[DFT-r2SCAN] Na3BiBO7P (space group P21/m, monoclinic): electrons per atom (filled shells, Bi 6s) = 1.8, band centre from the valence band top (filled shells, Bi 6s) = -8.07 eV, electrons per atom (filled shells, Bi 6p) = 1.3, band centre from the valence band top (filled shells, Bi 6p) = -3.90 eV, electrons per atom (filled shells, B 2p) = 1.1, band centre from the valence band top (filled shells, B 2p) = -3.77 eV
[r²SCAN+rVV10] Na2TeBr6 (space group R-3), at 300 K: frequency below which heat is carried in 100 nm grains (50%) = 31 cm-1, frequency below which heat is carried in 100 nm grains (90%) = 82 cm-1
[DFT-r2SCAN] CaMg3Au (space group P21/m): unscreened plasma energy of free electrons = 4.82 eV, least unscreened plasma energy over polarisations = 4.13 eV, lowest plasmon = 9.59 eV, plasmonic quality −ε1/ε2 at 633 nm = 1.1, sunlight absorbed by an opaque piece = 23 %, daylight through a 10 nm film = 31 %
[r²SCAN+U] NiLaF5 (space group C2/c, monoclinic): mean Bader basin volume (La) = 18.7 Å³, mean Bader basin volume (Ni) = 9.0 Å³, mean Bader basin volume (F) = 16.3 Å³
[DFT-r2SCAN] Ga3NiY4 (space group Pmm2, orthorhombic): bulk modulus = 72 GPa
[DFT-r2SCAN] maricite-type VMgAgO4, (101) slab, top layer O (out of Ag2VO), then 2 O, Ag2V (out of Ag2VO) and V, from the bulk band edges: surface ionization energy = 7.26 eV
[r²SCAN+rVV10 with HSE06 band edges] ordered Mg0.25Cd0.75S (space group P-43m, cubic), Cd-on-S antisite (Cd_{S}) (remark: further charges may be stable): zero phonon line (hole capture at charge 0) = 1.86 eV, relaxation energy (hole capture at charge 0) = 0.55 eV, mean phonon energy (hole capture at charge 0) = 21 meV, classical barrier to nonradiative capture (hole capture at charge 0) = 0.77 eV, emission peak if radiative (hole capture at charge 0) = 1.31 eV, emission width at 300 K (hole capture at charge 0) = 0.41 eV
[DFT-HSE06] tetragonal NbYO4: calculated band gap = 5.57 eV; vs measured: NbYO4 (C2/c): optical gap 4.1 eV (absorbance spectrum)
[DFT-HSE06] In2GaZnAu4Ba2 (space group C222, orthorhombic), +2% (001) biaxial strain: lowest optical phonon at the zone centre (negative if imaginary) = 25.01 cm⁻¹
[DFT-r2SCAN] Cr3MoV6 (space group P21/m, monoclinic): largest spin moment within a sphere = 1.53 μB
[DFT-r2SCAN] BaCuS2O8 (space group P-1, triclinic): bulk over shear modulus = 1.85, longitudinal sound speed = 4.77 km/s, transverse sound speed = 2.67 km/s, mean sound speed = 2.98 km/s, Debye temperature = 379 K, minimum lattice thermal conductivity = 1.0 W/(m K)
[DFT-r2SCAN] Hf4Ti2Ga3C3 (space group C2/c): formation energy = -0.84 eV/atom